Simulation summary

Calculations on Sc2Rh3Ge5 (space group Cmc21) with DFT (r2SCAN) yield a resistivity–mean free path product along the worst axis of 79.1 ×10⁻¹⁶ Ω m². With DFT (r2SCAN), we obtain for Ca$_2$ZnIn$_3$ (space group Cm) a shear elastic modulus of 28.5 GPa, a Young's modulus of 70.9 GPa, a Poisson's ratio ν of 0.25, a density ρ of 5.33 g/cc, a B of 45.7 GPa and an A$_U$ of 0.26. With DFT (PBEsol), we obtain for NbCr2 (space group Fd-3m) (on the lattice of VCr2) (remark: without LO-TO splitting) a highest phonon wavenumber at q = 0 (without LO–TO splitting) of 500 cm-1. With DFT (r2SCAN), we obtain for ordered Sn$_{0.25}$Ge$_{0.25}$Si$_{0.5}$ (space group I-42d) a bulk/shear modulus ratio of 1.41, a longitudinal sound velocity v$_L$ of 5.76 km s⁻¹, a transverse sound velocity of 3.47 km s⁻¹, an average acoustic velocity of 3.84 km s⁻¹, a T$_D$ of 396 K and a minimum lattice thermal conductivity of 0.85 W/m-K. Calculations on Cu$_3$Ag (space group I4/mmm) (with the lattice vectors of Cu$_3$In) with hybrid DFT (HSE06) yield a mean density of states in a window of roughly ±0.2 eV centred on E$_F$ of 0.243 states/eV per atom and an average Fermi velocity of 13.58 10⁵ m/s. With r2SCAN+rVV10, we obtain for Ag2HgSnTe4 (space group I-4) a cell volume per atom of 33.5 Å3/atom. With DFT (r2SCAN), we obtain for BaRh2Sb2 (space group P4/nmm) an ε$_2$^inter(3 eV) of 5.7 and an ε$_2$^inter(5 eV) of 8.5. Calculations on ZrMoSi (space group Pmmn) with DFT (r2SCAN) yield a magnitude of e²qQ/h at the Mo site of 3.05 MHz, a highest zero-field quadrupole resonance frequency of the Mo nuclei of 0.876 MHz, an electric field gradient (EFG) V$_{zz}$ at silicon nuclei of 1.81 ×10²¹ V/m² and a η$_Q$(Si) of 0.49.